DFT results

Q: What does r2SCAN give for BaAg<sub>2</sub>Sn<sub>3</sub> in P6/mmm?
A: The unit-cell volume (Z = 1) is 162.2 Å³.

Task: estimate the PET-OMat-S (machine-learned potential) result for Ga<sub>2</sub>AlP<sub>3</sub> in P3m1.
Answer: unit-cell volume 125.2 Å³ and number of formula units Z 1

Q: What does r2SCAN give for TiAg<sub>3</sub> in Pmmn?
A: The unit-cell volume (8 atoms) is 135.0 Å³.

Q: What does PBEsol give for alpha′-CoFe?
A: The unit-cell volume is 21.91 Å³ and the number of formula units Z is 1.

Task: estimate the PET-OMat-S (machine-learned potential) result for CaPb4Se4S in I4/m.
Answer: unit-cell volume (20 atoms) 576.5 Å³

Q: What does r2SCAN give for RbMo2PoO8 in C2/c?
A: The unit-cell volume is 648.0 Å³ and the number of formula units Z is 4.

Q: What does PET-OMat-S (machine-learned potential) give for Ca<sub>5</sub>Ga<sub>4</sub>Sn in P4/mmm (remark: doubtful: it relaxed to a cell whose proportions differ from the given one's by over 8%)?
A: The unit-cell volume is 255.9 Å³ and the number of atoms in the cell is 10.

Task: estimate the PBEsol result for RbGeBi in P6<sub>3</sub>mc.
Answer: unit-cell volume (6 atoms) 211.8 Å³

Task: estimate the r²SCAN+rVV10 result for BaAg<sub>2</sub>SnSe<sub>4</sub> in I222.
Answer: unit-cell volume 444.6 Å³ and number of atoms in the cell 16

Task: estimate the PBEsol result for MgPbZr<sub>2</sub>S<sub>6</sub> in Pmm2.
Answer: unit-cell volume (10 atoms) 271.1 Å³

Q: What does r²SCAN+rVV10 give for BaCd<sub>2</sub>I<sub>6</sub> in Pmmn?
A: The unit-cell volume (18 atoms) is 768.6 Å³.

Q: What does PET-MAD-S 1.6 (machine-learned potential) give for Pb<sub>4</sub>Si<sub>4</sub>Ge<sub>5</sub>C<sub>3</sub> in Imm2?
A: The unit-cell volume is 684.1 Å³ and the number of formula units Z is 2.

Q: What does r2SCAN give for W<sub>4</sub>MnCr<sub>7</sub>Ge<sub>2</sub>Si<sub>2</sub> in Fmm2?
A: The unit-cell volume is 842.6 Å³, the number of atoms in the cell is 64 and the volume per atom is 13.17 Å³.

Task: estimate the MACE-MPA-0 (machine-learned potential) result for HfZr<sub>2</sub>O<sub>6</sub> in I4/mmm.
Answer: unit-cell volume (18 atoms) 202.6 Å³

Task: estimate the AM05 result for Ga<sub>3</sub>AlPAs<sub>3</sub> in Cm.
Answer: unit-cell volume (16 atoms) 359.6 Å³

Task: estimate the r²SCAN+rVV10 result for Rh<sub>2</sub>Cu<sub>3</sub> in R-3m.
Answer: unit-cell volume (hexagonal axes, Z = 3) 186.4 Å³ and volume per atom 12.43 Å³

Task: estimate the r2SCAN result for Cr<sub>3</sub>Ru<sub>2</sub>Ge<sub>2</sub> in P4/mmm.
Answer: unit-cell volume (Z = 1) 100.5 Å³

Task: estimate the r²SCAN+D4 result for Ca3Cr2Si3O12 in Ia-3d.
Answer: unit-cell volume 1717 Å³ and number of formula units Z 8

Q: What does HSE06+D3 give for CuSnP in R3m?
A: The unit-cell volume (hexagonal axes, 72 atoms) is 1290 Å³.

Q: What does PBEsol+D3(BJ) give for InGaP<sub>2</sub> in P3m1?
A: The unit-cell volume (4 atoms) is 89.23 Å³.

Q: What does PBE give for monoclinic Li<sub>2</sub>ZrO<sub>3</sub> in C2/c?
A: The unit-cell volume is 248.7 Å³ and the number of atoms in the cell is 24.

Q: What does r2SCAN give for Ta<sub>2</sub>Nb<sub>2</sub>GeP<sub>7</sub> in P1?
A: The unit-cell volume is 195.6 Å³ and the number of atoms in the cell is 12.

Task: estimate the r2SCAN result for CaNiAl<sub>2</sub> in Cmcm.
Answer: unit-cell volume (16 atoms) 297.9 Å³

Task: estimate the r2SCAN result for Sr<sub>4</sub>Ti<sub>3</sub>GeO<sub>12</sub> in R-3m.
Answer: unit-cell volume (hexagonal axes) 700.8 Å³, number of atoms in the cell 60 and volume per atom 11.68 Å³

Q: What does r²SCAN+rVV10 give for Na2TcI6 in R-3?
A: The unit-cell volume (hexagonal axes) is 965.2 Å³ and the number of atoms in the cell is 27.

Task: estimate the vdW-DF2 result for wolframite-type NiWO<sub>4</sub>.
Answer: unit-cell volume (12 atoms) 137.8 Å³

Task: estimate the r²SCAN+U result for Li<sub>3</sub>Fe<sub>2</sub>O<sub>5</sub> in C2.
Answer: unit-cell volume 349.2 Å³ and number of formula units Z 4

Task: estimate the r2SCAN result for CdPdF<sub>4</sub> in I4/mcm.
Answer: unit-cell volume (24 atoms) 313.9 Å³ and volume per atom 13.08 Å³

Q: What does r²SCAN+rVV10 give for Ta<sub>2</sub>Bi in P-3m1?
A: The unit-cell volume is 298.6 Å³ and the number of formula units Z is 4.

Task: estimate the PET-OMAD-S (machine-learned potential) result for ZrTiSn in P4/nmm.
Answer: unit-cell volume (Z = 2) 122.6 Å³

Task: estimate the r2SCAN result for scheelite-type DyNbO<sub>4</sub>.
Answer: unit-cell volume 295.9 Å³ and number of formula units Z 4

Task: estimate the r2SCAN result for ScMo<sub>5</sub> in Cmmm.
Answer: unit-cell volume (Z = 2) 194.4 Å³